Q: What does DFT-LDA give for At2Pb (Cmc21)?
A: The unit-cell volume is 498.5 Å³ and the number of atoms in the cell is 12.

Q: What does SevenNet-l3i5 (machine-learned potential) give for BiLa4SSe2 (Fmmm)?
A: The unit-cell volume (64 atoms) is 1912 Å³ and the volume per atom is 29.88 Å³.

Task: estimate the PBE+D3(BJ) result for TaMoSe4 (P-6m2).
Answer: unit-cell volume 123.3 Å³, number of atoms in the cell 6 and volume per atom 20.54 Å³

Task: estimate the HISS result for GaTi5 (Cmmm).
Answer: unit-cell volume 197.8 Å³ and number of formula units Z 2

Q: What does r²SCAN+rVV10 give for Sr2Pb (Pnma)?
A: The unit-cell volume is 460.4 Å³ and the number of formula units Z is 4.

Q: What does r2SCAN meta-GGA give for Al3Ga5GeO14 (R3)?
A: The unit-cell volume (hexagonal axes) is 689.3 Å³ and the number of formula units Z is 3.

Task: estimate the PET-MAD-S 1.6 (machine-learned potential) result for O2Ti-II (Pbcn).
Answer: unit-cell volume (Z = 4) 122.7 Å³

Q: What does DFT (PBEsol) give for Bi2MgO6 (P-31m)?
A: The unit-cell volume (Z = 1) is 116.2 Å³ and the volume per atom is 12.91 Å³.